{"compound": "hexagonal InMo3Te3", "space_group": "P6_3/m, #176", "method": "r²SCAN", "unit cell volume (Z = 2) [Å³]": 367.5}
{"compound": "tetragonal Ba2ZnF6", "space_group": "I4/mmm, #139", "method": "r2SCAN+rVV10", "volume of the unit cell (Z = 2) [Å³]": 265.9}
{"compound": "tetragonal RuB", "space_group": "I4_1md, #109", "method": "r²SCAN", "cell volume V [Å³]": 80.98, "number of formula units Z": 4, "volume per atom [Å³]": 10.12}
{"compound": "monoclinic Sn4Si3Ge5", "space_group": "Cm, #8", "method": "PBE+D3(BJ)", "unit-cell volume [Å³]": 626.6, "number of atoms in the cell": 24, "volume per atom [Å³]": 26.11}
{"compound": "triclinic SrTi2H6", "space_group": "P-1, #2", "method": "r²SCAN", "unit-cell volume [Å³]": 202.1, "number of formula units Z": 2}
{"compound": "Zr2Co2Ag", "space_group": "Immm", "method": "GGA-PBEsol", "cell volume [Å³]": 159.2, "number of formula units Z": 2}
{"compound": "monoclinic InGa5N6", "space_group": "Cm, #8", "method": "PBE+D3(BJ)", "remark": "doubtful: the cell isn't fully relaxed", "conventional cell volume (24 atoms) [Å³]": 296.2}
{"compound": "KV2Br5Cl", "space_group": "Cm", "method": "GGA-PBEsol", "cell volume [Å³]": 531.5, "number of formula units Z": 2}
{"compound": "triclinic Fe2Sn13", "space_group": "P-1, #2", "method": "r²SCAN", "volume of the unit cell (15 atoms) [Å³]": 400.8, "volume per atom [Å³]": 26.72}
{"compound": "monoclinic Ir4Ga4AlB", "space_group": "C2/m, #12", "method": "PET-OMAD-S (machine-learned potential)", "conventional cell volume [Å³]": 287.8, "number of atoms in the cell": 20}
{"compound": "monoclinic Mg2TiB6", "space_group": "C2/m, #12", "method": "MACE-MPA-0 (machine-learned potential)", "volume of the unit cell [Å³]": 163.4, "number of formula units Z": 2}
{"compound": "rhombohedral CsSbTe2", "space_group": "R3m, #160", "method": "HSE", "unit cell volume (hexagonal axes, 12 atoms) [Å³]": 472.4}
{"compound": "Mg6SSe5", "space_group": "P3m1", "method": "PET-MAD-S 1.6 (machine-learned potential)", "cell volume V (12 atoms) [Å³]": 308.9, "volume per atom [Å³]": 25.74}
{"compound": "triclinic BaFe2GeSe6", "space_group": "P-1, #2", "method": "r²SCAN", "unit cell volume [Å³]": 2253, "number of atoms in the cell": 80, "volume per atom [Å³]": 28.16}
{"compound": "tetragonal CsLi2Au4", "space_group": "P4/mmm, #123", "method": "GGA-PBEsol", "volume of the unit cell (7 atoms) [Å³]": 148.8}
{"compound": "tetragonal AgY2Ge2", "space_group": "P4/mbm, #127", "method": "PET-OMat-S (machine-learned potential)", "cell volume [Å³]": 219.1, "number of atoms in the cell": 10}